With r2SCAN meta-GGA, we obtain for the (111) facet of MoN in Pm-3m, cubic (a half layer of N termination above Mo) a work function of 5.1 eV. Measurements on MoN (phase not stated) find a work function of 5.33 eV (capacitor top electrode material).
Calculations on the (100) facet of LaMgNi4 in F-43m, cubic (a half layer of Mg termination above 2 Ni) with r2SCAN meta-GGA yield a work function of 3.8 eV.
With optPBE-vdW, we obtain for the (10-10) surface of ScPtNiGa in P63mc (10.8 Å film) a work function of 4.0 eV.
Calculations on the (001) facet of WRu12 in Im-3, cubic (3.6 Å film) with HISS yield a work function of 4.7 eV.